* MgRh3Zn2 (P4/mmm): r²SCAN reflectance at a wavelength of 450 nm 51 %, reflectance at a wavelength of 550 nm 46 %, reflectance at a wavelength of 633 nm 47 %, reflectance at a wavelength of 650 nm 49 %
* AuGeSiP3 (Cm): r²SCAN reflectance at a wavelength of 450 nm 46 %, reflectance at a wavelength of 550 nm 44 %, reflectance at a wavelength of 633 nm 43 %, reflectance at a wavelength of 650 nm 43 %
* La3Ag2Zn2 (Immm): r²SCAN reflectance at a wavelength of 450 nm 54 %, reflectance at a wavelength of 550 nm 64 %, reflectance at a wavelength of 633 nm 71 %, reflectance at a wavelength of 650 nm 71 %
* Ru3Pt5 (P4/mmm): r²SCAN reflectance at a wavelength of 450 nm 73 %, reflectance at a wavelength of 550 nm 74 %, reflectance at a wavelength of 633 nm 76 %, reflectance at a wavelength of 650 nm 77 %
* ScPd6In5 (Cmmm): r²SCAN reflectance at a wavelength of 450 nm 49 %, reflectance at a wavelength of 550 nm 52 %, reflectance at a wavelength of 633 nm 53 %, reflectance at a wavelength of 650 nm 54 %
* RuI2Cl (Amm2): r²SCAN+rVV10 reflectance at a wavelength of 450 nm 32 %, reflectance at a wavelength of 550 nm 30 %, reflectance at a wavelength of 633 nm 29 %, reflectance at a wavelength of 650 nm 30 %
* Ba2PdPt3Ga4 (P-4m2): r²SCAN reflectance at a wavelength of 450 nm 45 %, reflectance at a wavelength of 550 nm 61 %, reflectance at a wavelength of 633 nm 62 %, reflectance at a wavelength of 650 nm 63 %
* Ge2AsS2 (C2/m): r²SCAN+rVV10 reflectance at a wavelength of 450 nm 33 %, reflectance at a wavelength of 550 nm 29 %, reflectance at a wavelength of 633 nm 34 %, reflectance at a wavelength of 650 nm 33 %
* YAuAl (P-62m): r²SCAN reflectance at a wavelength of 450 nm 48 %, reflectance at a wavelength of 550 nm 53 %, reflectance at a wavelength of 633 nm 55 %, reflectance at a wavelength of 650 nm 56 %
* La4IrGa12 (Im-3m): r²SCAN reflectance at a wavelength of 450 nm 63 %, reflectance at a wavelength of 550 nm 63 %, reflectance at a wavelength of 633 nm 62 %, reflectance at a wavelength of 650 nm 62 %
* Ca2AgAu3Ga4 (P-4m2): r²SCAN reflectance at a wavelength of 450 nm 65 %, reflectance at a wavelength of 550 nm 74 %, reflectance at a wavelength of 633 nm 69 %, reflectance at a wavelength of 650 nm 68 %
* TaV5Mo6 (Immm): r²SCAN reflectance at a wavelength of 450 nm 56 %, reflectance at a wavelength of 550 nm 60 %, reflectance at a wavelength of 633 nm 59 %, reflectance at a wavelength of 650 nm 59 %